DFT results

Cs2F6HgPb (space group Fm-3m) was studied in r2SCAN+rVV10, where its total magnetic moment equals 0.00 μB per formula unit.
GeHfMn (space group Pnma) was studied in DFT-r2SCAN, where its magnetic moment equals 0.00 μB per formula unit.
Nb3Os8Sc3Sn2 (space group Pm-3m) was studied in r2SCAN+rVV10, where its total magnetic moment equals 0.00 μB/formula unit.
Sc2In (space group P63/mmc) was studied in DFT-r2SCAN, where its net moment equals 0.94 μB/formula unit.
C2Cr2Sr (space group I4/mmm) was studied in DFT-r2SCAN (remark: another spin order may be lower), where its total magnetic moment equals 3.95 μB/formula unit.
Within DFT-PBEsol, V4GaS8 (space group F-43m) is found to have a net magnetic moment of 4.98 μB per formula unit.
Within r2SCAN+U, FMn (space group I4/mmm) is found to have a magnetic moment of 0.00 μB per formula unit.
Au2Gd (space group P6/mmm) was studied in DFT-r2SCAN, where its magnetic moment per formula unit equals 7.48 μB.
Within DFT-r2SCAN, Al2CaO4 (space group Cmcm) is found to have a magnetic moment per formula unit of 0.00 μB.
Within DFT-r2SCAN, CrGe2V (space group P4mm) is found to have a net moment per formula unit of 1.27 μB.
Within DFT-HSE06, Ni8MnRh15O32 (space group P1) (remark: the magnetic order is undecided) is found to have a total spin moment per formula unit of 4.00 μB.
La2NiN (space group Cmcm) was studied in DFT-r2SCAN, where its magnetic moment per formula unit equals 0.00 μB.
InPdSr (space group Pnma) was studied in DFT-r2SCAN, where its total magnetic moment equals 0.00 μB/formula unit.
Within DFT-PBEsol, Co4FeNi6Pt (space group Immm) (remark: another spin order may be lower) is found to have a magnetic moment of 13.90 μB/formula unit.
Within DFT-r2SCAN, Mo5P2Ti (space group I222) is found to have a magnetic moment per formula unit of 0.00 μB.
Within r2SCAN+rVV10, As2CuSb (space group P-4m2) is found to have a total magnetic moment of 0.00 μB/formula unit.
Within MS2, beta-FeSe (space group P4/nmm) (remark: in its own antiferromagnetic order) is found to have a magnetic moment per formula unit of 0.00 μB.
Within revPBE, Li3FeF6 (space group R-3) (remark: other calculations of this phase find no net moment) is found to have a net magnetic moment of 5.0 μB per formula unit.
CeCuF8Na2 (space group P-1) was studied in r2SCAN+U, where its total spin moment equals 1.00 μB/formula unit.
Within DFT-r2SCAN, GaO6Y3 (space group Cmc21) is found to have a total magnetic moment of 0.00 μB/formula unit.
Mo12N21Sc4 (space group Cm) was studied in DFT-PBEsol, where its magnetic moment equals 0.00 μB/formula unit.
Within DFT-r2SCAN, Ag6Li3Mg (space group P21/m) is found to have a net moment of 0.00 μB/formula unit.
PtNbS2 (space group P-6m2) was studied in DFT-PBE, where its net magnetic moment equals 0.00 μB/formula unit.
Within DFT-r2SCAN, Al2MgN4Si (space group P21) is found to have a magnetic moment of 0.00 μB/formula unit.
La9Co2Pb3 (space group P-3m1) was studied in DFT-r2SCAN, where its total spin moment equals 0.00 μB per formula unit.
Co2Ir2Ru (space group C2/m) was studied in DFT-r2SCAN, where its net moment equals 0.00 μB/formula unit.
Within HSE06+D3, CuAu-ordered AsGa2Sb (space group P-4m2) is found to have a magnetic moment per formula unit of 0.00 μB.
N2TaW (space group P-6m2) was studied in DFT-r2SCAN, where its total magnetic moment equals 0.00 μB/formula unit.
Within r2SCAN+U, Mn3Fe2F12 (space group R-3) is found to have a magnetic moment per formula unit of 5.00 μB.
Al4CoSr (space group P6/mmm) was studied in DFT-r2SCAN, where its net magnetic moment equals 0.00 μB per formula unit.
Fe4In (space group I4/m) was studied in DFT-r2SCAN, where its magnetic moment equals 10.62 μB per formula unit.
Within DFT-r2SCAN, F6Fe2OZn2 (space group Fd-3m) is found to have a magnetic moment of 0.00 μB/formula unit.